| Formula | Space group | Method | Result |
|---|---|---|---|
| BaCaN12 | Pm | PBEsol | volume of the conventional unit cell 200.3 Å³; number of formula units Z 1 |
| GeSiO₄ | I4₁md, #109 | MACE-MPA-0 (machine-learned potential) | conventional cell volume 213.1 Å³; number of formula units Z 4 |
| InGaAl₂N₄ | R-3m, #166 | PBEsol | cell volume V (hexagonal axes) 231.2 Å³; number of formula units Z 3 |
| InTe | P6₃/mmc, #194 | PBE+D3(BJ) | unit cell volume 283.4 Å³; number of atoms in the cell 8; volume per atom 35.42 Å³ |
| Sc₅Bi₄Se | I4/mmm, #139 | PBEsol | cell volume 498.5 Å³; number of formula units Z 2 |
| CdSn₂Se₂Te | P3m1, #156 | BEEF-vdW | unit-cell volume (6 atoms) 177.2 Å³; volume per atom 29.53 Å³ |
| CsWO₃F | P1, #1 | r²SCAN | unit cell volume 199.1 Å³; number of formula units Z 2 |
| NaSb | P4/mmm, #123 | optB88-vdW | cell volume V (2 atoms) 53.11 Å³ |
| Hf₂ZrN₂ | R3m, #160 | r²SCAN | volume of the unit cell (hexagonal axes) 210.4 Å³; number of atoms in the cell 15 |
| In₃Ga₄NAs₆ | R3m, #160 | PBEsol | conventional cell volume (hexagonal axes) 981.9 Å³; number of formula units Z 3; volume per atom 23.38 Å³ |
| Y2PtTe2 | R-3m | r²SCAN | unit-cell volume (hexagonal axes, 15 atoms) 484.2 Å³ |
| Hf₂Si₄C₃Ge₃ | P3m1, #156 | rev-vdW-DF2 | unit-cell volume (12 atoms) 193.8 Å³ |
| MgGa₃ | Pm-3m, #221 | HSE06 | cell volume V (Z = 1) 72.92 Å³ |
| B₈As₇P | P3m1, #156 | PBEsol | unit cell volume (16 atoms) 213.4 Å³ |
| La₃AgN₃ | P4/mmm, #123 | HSE06 | unit cell volume 129.3 Å³; number of formula units Z 1 |
| InSbSe₃ | R3m, #160 | LDA | unit cell volume (hexagonal axes) 373.8 Å³; number of formula units Z 3 |